Calculated properties

r²SCAN run on TaPt2 in Cmcm finished: energy below which phonons contribute half of the electrical resistivity at 77 K = 9.1 meV
PBEsol + spin-orbit coupling run on hexagonal Ir2B3 in No. 194 finished: energy below which phonons contribute half of the electrical resistivity at 77 K = 9.0 meV
PBEsol + spin-orbit coupling run on cubic ScNi4Sn in No. 216 finished: energy below which phonons contribute half of the electrical resistivity at 77 K = 9.9 meV
GGA-PBEsol run on Ba4Nb14O23 in Cmmm finished: energy below which phonons contribute half of the electrical resistivity at 77 K = 19 meV